Simulation summary

MgPd$_{4}$Zn$_{2}$Ga (Cmmm); PET-OMat-S (machine-learned potential); volume of the unit cell (Z = 6): 716.4 Å³
TaZnAl$_{2}$ (I4/mmm); r²SCAN; volume of the unit cell: 124.9 Å³; number of formula units Z: 2; volume per atom: 15.61 Å³
Sr4Pd3Au5Sn2Ge6 (Fmm2); r²SCAN; volume of the unit cell: 1736 Å³; number of formula units Z: 4; volume per atom: 21.69 Å³
YSi$_{2}$ (P6/mmm); HSE06; volume of the unit cell (Z = 1): 56.64 Å³
Zr2SbP (P63/mmc); r²SCAN; volume of the unit cell: 170.4 Å³; number of formula units Z: 2
SrCaCd$_{4}$Sb$_{4}$ (C2/m); r²SCAN; volume of the unit cell: 598.0 Å³; number of formula units Z: 2
NbWS$_{5}$ (P2$_{1}$/m); rev-vdW-DF2; volume of the unit cell (Z = 2): 265.5 Å³; volume per atom: 18.97 Å³
half-Heusler LuPdSb (F-43m); r²SCAN; volume of the unit cell (Z = 4): 272.5 Å³